First-principles data

[r2SCAN] Cu2AuAl [Pmmn]: volume-specific absorption cross-section σ_abs/V of a small sphere in H₂O (400–700 nm) = 24 μm²/μm³, volume-specific absorption cross-section σ_abs/V of a small sphere in H₂O (700–1350 nm) = 2.4 μm²/μm³
[r2SCAN+rVV10 shifted to the HSE06 gap] RbTlSnI4 [I4mm]: n(E ⊥ c) at 589 nm = 2.68, refractive index nc at 589 nm = 2.56
[r2SCAN] CaYPt [C2/m]: formation enthalpy = -0.86 eV/atom
[HSE06] double perovskite Ba2MgWO6 [Fm-3m], O vacancy (remark: further charges may be stable): (1+/2+) defect level above the top of the valence band = 3.24 eV, (1+/2+) defect level below the bottom of the conduction band = 1.08 eV, (0/1+) defect level above the top of the valence band = 3.98 eV